Simulation summary

- PtMo [Pmma], uniaxially strained by +0.5% along [001]: PET-MAD-S 1.6 (machine-learned potential) frequency of the lowest Γ-point optical mode (negative values denote imaginary frequencies) 90.09 cm^-1
- Heusler InPd2Gd, (001) in-plane biaxial strain of +1%: DFT-HSE06 frequency of the lowest Γ-point optical mode (negative values denote imaginary frequencies) 58.64 cm^-1
- Ba4SSe3 [R-3m]: r²SCAN+D4 frequency of the lowest Γ-point optical mode (negative values denote imaginary frequencies) 50.08 cm^-1, average high-frequency dielectric constant 4.688, n_avg (long-wavelength limit, mean over directions) 2.165, signed birefringence (nε − nω) -0.001
- Ca2LuWO6 [C2/m], on the lattice of Sr2LuWO6: PET-OMAD-S (machine-learned potential) frequency of the lowest Γ-point optical mode (negative values denote imaginary frequencies) 74.12 cm^-1
- Zr3C2 [P-3m1]: DFT-HSE06 frequency of the lowest Γ-point optical mode (negative values denote imaginary frequencies) 122.1 cm^-1
- cubic boron arsenide [F-43m], (110) in-plane biaxial strain of +2%: GFN1-xTB (tight binding) frequency of the lowest Γ-point optical mode (negative values denote imaginary frequencies) 659.5 cm^-1
- Al2ScLa [P4/mmm]: DFT-r2SCAN frequency of the lowest Γ-point optical mode (negative values denote imaginary frequencies) 111.3 cm^-1
- TlBi2O4F [C2/m], at the lattice parameters of Bi2InO4F: DFT-r2SCAN frequency of the lowest Γ-point optical mode (negative values denote imaginary frequencies) 57.28 cm^-1, average high-frequency dielectric constant 5.918, n_avg (long-wavelength limit, mean over directions) 2.433
- NbZr2Hf3N6 [P3m1]: DFT-PBEsol frequency of the lowest Γ-point optical mode (negative values denote imaginary frequencies) 63.92 cm^-1
- Au3PSe4 [Pmn2_1]: PET-MAD-S 1.6 (machine-learned potential) frequency of the lowest Γ-point optical mode (negative values denote imaginary frequencies) -40.38 cm^-1
- HgLi2SiSe2Te2 [Fmm2]: DFT-r2SCAN frequency of the lowest Γ-point optical mode (negative values denote imaginary frequencies) 21.41 cm^-1
- hawleyite (cadmium sulfide), uniaxially strained by +2.4% along [111]: DFT (LDA) frequency of the lowest Γ-point optical mode (negative values denote imaginary frequencies) 241.2 cm^-1
- Cd5STe4 [I-4], +1.12% shear strain between [001] and [110]: PET-OMat-S (machine-learned potential) frequency of the lowest Γ-point optical mode (negative values denote imaginary frequencies) 40.55 cm^-1
- Mg2HfO4 [Fd-3m], at 4 GPa: DFT-PBEsol frequency of the lowest Γ-point optical mode (negative values denote imaginary frequencies) 124.3 cm^-1, average κL at 300 K 19.77 W/mK, average lattice thermal conductivity of the isotopically pure crystal at 300 K 20.10 W/mK
- W3MoTa6 [Amm2]: DFT-HSE06 frequency of the lowest Γ-point optical mode (negative values denote imaginary frequencies) 63.59 cm^-1
- CV2 [P-3m1]: DFT (LDA) frequency of the lowest Γ-point optical mode (negative values denote imaginary frequencies) 223.4 cm^-1
- Rh6NbV [P4/mmm]: PET-MAD-S 1.6 (machine-learned potential) frequency of the lowest Γ-point optical mode (negative values denote imaginary frequencies) 114.5 cm^-1
- CoMo [P4/mmm], (001) in-plane biaxial strain of -2%: DFT-r2SCAN frequency of the lowest Γ-point optical mode (negative values denote imaginary frequencies) 183.1 cm^-1
- Cd3ScLuLa [I4/mmm]: DFT-PBEsol frequency of the lowest Γ-point optical mode (negative values denote imaginary frequencies) 37.78 cm^-1
- Pt3TeS2Se3 [Cm], -3% strain along [010], no Poisson relaxation: rVV10 frequency of the lowest Γ-point optical mode (negative values denote imaginary frequencies) 68.11 cm^-1
- Sn2V2Y [I4/mmm]: DFT-r2SCAN frequency of the lowest Γ-point optical mode (negative values denote imaginary frequencies) 58.31 cm^-1
- Rb3CsTeHI [Imm2]: DFT-r2SCAN frequency of the lowest Γ-point optical mode (negative values denote imaginary frequencies) 31.13 cm^-1, average high-frequency dielectric constant 3.188, n_avg (long-wavelength limit, mean over directions) 1.786
- tetragonal copper cadmium germanium selenide, (001) in-plane biaxial strain of -1.2%: DFT-PBEsol frequency of the lowest Γ-point optical mode (negative values denote imaginary frequencies) 44.04 cm^-1
- CdHgZn2S4 [P3m1]: DFT-r2SCAN frequency of the lowest Γ-point optical mode (negative values denote imaginary frequencies) 23.81 cm^-1, average κL at 300 K 2.358 W/mK, in-plane (⊥ c) lattice thermal conductivity at 300 K 2.979 W/mK, average lattice thermal conductivity of the isotopically pure crystal at 300 K 2.402 W/mK